Na2H4BO4Cl in P4/nmm was studied in PBEsol, where its conventional cell volume (Z = 2) equals 249.2 Å³.
Within PBE+D3, ordered CdS0.5Se0.5 in R3m is found to have a conventional cell volume (hexagonal axes, 12 atoms) of 324.1 Å³.
Within r²SCAN, FePd2Sn in Fm-3m is found to have a conventional cell volume of 253.0 Å³ and a number of formula units Z of 4.
Within HSE06+D3, Na3Si17 in Fd-3m is found to have a conventional cell volume of 3066 Å³, a number of atoms in the cell of 160 and a volume per atom of 19.16 Å³.
Al4Ni2TaTi in Pmm2 was studied in HSE06, where its conventional cell volume (8 atoms) equals 114.3 Å³ and its volume per atom equals 14.29 Å³.
CaO3Se in P21/c was studied in r²SCAN+rVV10, where its conventional cell volume (20 atoms) equals 277.6 Å³.
Within r²SCAN, Al6GaInSb8 in Cm is found to have a conventional cell volume of 964.0 Å³ and a number of atoms in the cell of 32.
Within SevenNet-l3i5 (machine-learned potential), ordered ScTe0.5S0.5 in R-3m is found to have a conventional cell volume (hexagonal axes) of 260.3 Å³ and a number of atoms in the cell of 12.
SSeZn2 in I-42d was studied in r²SCAN, where its conventional cell volume equals 337.4 Å³ and its number of formula units Z equals 4.
MoS8Ta2Ti in Pmm2 was studied in optB88-vdW, where its conventional cell volume equals 230.7 Å³ and its number of formula units Z equals 1.
Al8IrPt2Rh5 in Fmmm was studied in PBEsol, where its conventional cell volume equals 862.6 Å³ and its number of formula units Z equals 4.
Within r²SCAN, Cu2P2Th in Pnma is found to have a conventional cell volume of 342.0 Å³, a number of formula units Z of 4 and a volume per atom of 17.10 Å³.
Pt4S in P-421c was studied in MS-PBEl, where its conventional cell volume (Z = 2) equals 148.7 Å³.
Within r²SCAN, Pb5PdTl2 in I4/m is found to have a conventional cell volume (Z = 4) of 924.5 Å³.
Within PBEsol, As3Ru4S4Sb in P1 is found to have a conventional cell volume (12 atoms) of 197.8 Å³.
Within optB88-vdW, GaGeKSSe3 in P1 is found to have a conventional cell volume of 201.4 Å³ and a number of atoms in the cell of 7.